[HSE06] Y₆Si₂TeSe₃ (C2/m): calculated band-gap energy = 0.00 eV
[r2SCAN+U] V₆FeSb₃O₂₄ (R3): Pugh ratio (K/G) = 1.19, longitudinal wave velocity = 4.55 km/s, shear-wave speed c_s = 2.87 km/s, mean sound velocity v_m = 3.15 km/s, Debye temperature = 375 K, minimum phonon thermal conductivity = 0.91 W/(m·K)
[r2SCAN+rVV10] Mg2Cr2S5 (C2/m) (remark: the magnetic order is undecided): largest atomic magnetic moment = 2.80 μ_B, saturation magnetisation μ_0M_s = 0.43 T, energy of the lowest non-ferromagnetic order relative to the ferromagnetic state = 0.0 meV per magnetic atom
[r2SCAN] Cu₂Ti₃Hf (P4mm): Fermi-level density of states g(E_F) in the presence of SOC = 0.45 per eV per atom, cohesive energy per atom with spin-orbit coupling (SOC) = 4.74 eV atom⁻¹
[PBE0] HfO2 (Pca21): calculated direct gap E_g^dir = 7.11 eV, calculated band gap with SOC = 6.81 eV, D_calc = 10.46 g/cm3, decomposition energy ΔE_d (compound minus competing phases) = 23 meV atom⁻¹; vs measured: HfO2 (phase not stated): smallest direct gap = 5.9 eV, band gap = 5.8 eV (approximate), density = 10.01 g/cm³
[r2SCAN] orthorhombic yttrium trifluoride, V_{Y}×, μ_Y at the Y-rich limit: energy of formation = 21.13 eV
[TASK] PdPt₃ (0001) surface (P6₃/mmc), 9.3 Å slab: calculated band-gap energy = 0.00 eV
[r2SCAN+rVV10 shifted to the HSE06 gap] SnMgBaS₄ (Fdd2): n_a(589 nm) = 2.24, refractive index at 589 nm for light polarized along b = 2.20, refractive index n_c at 589 nm = 2.31
[SCAN+rVV10] Mg2C (Fm-3m), +2% uniaxial strain along [111]: calculated band-gap energy = 0.98 eV
[HSE06+BSE] K₃HCl₂ (P3̄m1): lowest direct exciton binding energy = 1.637 eV, E_opt (first bright exciton) = 3.641 eV, index of refraction at 589 nm (excitons included) = 1.779
[r2SCAN] IrCoSi (P4/nmm): D(E_F) = 0.63 per eV per atom
[MACE-MPA-0 (machine-learned potential)] CuPdLa₂Ge₂ (P6̄m2), 6 GPa: lowest ω_opt(Γ) (< 0 if imaginary) = -30.66 cm-1